Simulation summary

Calculations on a (21-30)-oriented surface of kotulskite (palladium monotelluride) [P63/mmc] with DFT-r2SCAN yield a surface energy of 0.50 J/m².